Calculations on Co4Rh (No. 87) with r2SCAN yield a formation energy of 0.0 eV per atom. With r2SCAN, we obtain for Sr3N2 (No. 206) a formation energy of -0.7 eV per atom. As measured, Sr3N2 (phase not stated) has a formation enthalpy of -382 kJ/mol, or -0.791 eV/atom. With HSE06, we obtain for Cs2Hg6S7 (No. 102) a formation energy of -0.5 eV per atom. With r²SCAN+rVV10, we obtain for InSeBr (No. 12) a formation energy of -0.8 eV per atom. With r2SCAN, we obtain for Ti4Mn2AlC5 (No. 194) a formation energy of -0.7 eV per atom. With r2SCAN, we obtain for Mo3Si4 (No. 139) a formation energy of -0.2 eV per atom. Calculations on Mg2S3O (No. 4) with r2SCAN yield a formation energy of -1.3 eV per atom. With r²SCAN+U, we obtain for CaGaNpCl6 (P-31c) a formation energy of -2.1 eV per atom. With r2SCAN, we obtain for Sc2ZrC2 (No. 166) a formation energy of -0.7 eV per atom. With PBEsol, we obtain for Ni2CuAl4 (No. 139) a formation energy of -0.4 eV per atom. Calculations on CV2 (No. 164) with rev-vdW-DF2 (remark: doubtful: it includes the strain energy of another functional's geometry) yield a formation energy of -0.5 eV per atom. Measurements on CV2 (β, hexagonal, P63/mmc) find a formation enthalpy of -147.4 kJ/mol (298 K). Calculations on TiCo3B (No. 221) with PBEsol yield a formation energy of -0.4 eV per atom. Calculations on ZrTaC2 (No. 59) with HSE06 (remark: doubtful: it includes the strain energy of another functional's geometry) yield a formation energy of -0.9 eV per atom. Calculations on Ti4MoCN2 (No. 187) with mBEEF yield a formation energy of -1.1 eV per atom. With r2SCAN, we obtain for BaIr4In12 (No. 229) a formation energy of -0.3 eV per atom. Calculations on TiNb2AlC3 (R3m) with rev-vdW-DF2 (remark: doubtful: it includes the strain energy of another functional's geometry) yield a formation energy of -0.4 eV per atom. With MACE-MPA-0 (machine-learned potential), we obtain for Ba3O2Te (No. 164) a formation energy of -2.2 eV per atom. Calculations on Cd2HgZnSe2S2 (Pmm2) with optB88-vdW (remark: doubtful: it includes the strain energy of another functional's geometry) yield a formation energy of -0.6 eV per atom. Calculations on CuPdTe3 (No. 164) with r²SCAN+rVV10 yield a formation energy of -0.2 eV per atom. With HSE06, we obtain for Sr3Al3Ge2NbO14 (No. 150) a formation energy of -2.9 eV per atom. With r²SCAN+U+rVV10, we obtain for SrFe3Cl12 (R3c) a formation energy of -1.2 eV per atom. With HSE06, we obtain for ZnTaNbO6 (No. 18) a formation energy of -2.6 eV per atom. Calculations on Pd10In7 (No. 162) with r2SCAN yield a formation energy of -0.5 eV per atom. Calculations on Na4Y3NpSe8 (No. 166) with r²SCAN+rVV10 yield a formation energy of -1.9 eV per atom. Calculations on LaRh2SnAs (No. 129) with r2SCAN yield a formation energy of -0.9 eV per atom. With r2SCAN, we obtain for V3FeGa2 (Cmmm) a formation energy of -0.2 eV per atom. Calculations on TlCuUSe4 (P21/m) with r²SCAN+rVV10 yield a formation energy of -0.8 eV per atom. With PBEsol, we obtain for Ti3Cu2O (No. 213) a formation energy of -1.0 eV per atom. Calculations on Hf9Re4Si (P63/mmc) with r2SCAN yield a formation energy of -0.4 eV per atom. Calculations on KNaSn2Sb2 (No. 156) with r²SCAN+rVV10 yield a formation energy of -0.4 eV per atom. With r2SCAN, we obtain for CaSm2Ga2O7 (Cc) a formation energy of -3.0 eV per atom. Calculations on CeP5 (No. 11) with r2SCAN yield a formation energy of -0.7 eV per atom.